Computed values

1. V-Au compound VAu4 (space group I4/m, tetragonal), Au–V antisite pair, charge: 0: DFT (r2SCAN) antisite pair formation energy (nearby sites) 0.57 eV
2. SrGeTeO6 (space group P312, trigonal), at 300 K: DFT (r2SCAN) median group speed of heat-carrying modes in the direction of best heat conduction 2.5 km/s, median τph (heat carriers, highest-κ direction) 12 ps
3. ZrNbO3N (space group P2_1/c, monoclinic): hybrid DFT (HSE06) ΔHf -2.7 eV atom⁻¹
4. C12H8IN3 (space group P-1): r²SCAN+rVV10 I 5p electron count per atom (filled states) 4.1, iodine 5p band centre (filled states only, valence band top at zero) -3.73 eV
5. Hf2TaVS4Se4 (space group C2/m, monoclinic): r²SCAN+D3(BJ) ΔHf -1.4 eV atom⁻¹
6. TlSO3F (space group Pnma): DFT (r2SCAN) S–O nearest-neighbor distance 1.44 Å, S–F nearest-neighbor distance 1.61 Å, Tl–O nearest-neighbor distance 2.93 Å
7. YSc2Fe9 (space group R-3m): DFT (r2SCAN) slope of ln(magnetic moment) vs. ln(volume) 0.79, hydrostatic bulk modulus 118 GPa
8. cubic Xe(100)/tetragonal InGaSb2(100) [zincblende (110)] heterojunction: r²SCAN+rVV10 with HSE06 band edges valence-band offset (film minus the substrate) -3.75 eV, conduction-band offset (film minus the substrate) 3.10 eV